Simulation summary

Crystal & Space group & Functional & Result \\
\hline
AlBa$_{4}$Sb$_{4}$ & P4$_{2}$/nmc, #137 & r2SCAN+rVV10 & formation energy relative to the convex hull 53 meV atom⁻¹; cohesive energy (E$_{coh}$) 3.75 eV per atom; density of states at the Fermi level 0.68 per eV per atom; bare Sommerfeld coefficient 14.40 mJ/(mol K²); crystal density 4.96 g cm⁻³; DFT+SOC formation energy -1.111 eV per atom \\
Ca$_{6}$InZn$_{2}$ & P$\bar{6}$2m, #189 & r2SCAN+rVV10, harmonic & edge wavenumber ratio ν$_{high}$/ν$_{low}$ for the first gap in the r2SCAN lattice vibration spectrum (1 in the absence of a gap) 1.05; r2SCAN ZPE 22.3 meV atom⁻¹; vib. entropy (298 K, r2SCAN) 372.6 J/(mol K) \\